At the DFT (PBEsol) level, K2InCoO4 (space group Cm, No. 8) (remark: doubtful) shows a hole mass (harmonic mean over directions) of 4.768 m_e.

According to PET-OMAD-S+D3(BJ) (machine-learned potential), Cs2AuAs (space group Cmcm, No. 63) (remark: doubtful: it relaxed to a cell whose proportions differ from the given one's by over 8%) has a volume of 31.9 Å³/atom.

According to r2SCAN+rVV10, Ar (110) (Fm-3m) on a CuGaS2 (110) (I-42d) substrate has a work of separation of 0.177 J/m², a shortest distance across of 3.40 Å and an interface dipole of -0.283 eV.

At the r2SCAN meta-GGA level, KC8 (space group Fddd) shows a nearest neighbours (C–C) of 1.43 Å and a nearest neighbours (K–C) of 3.01 Å.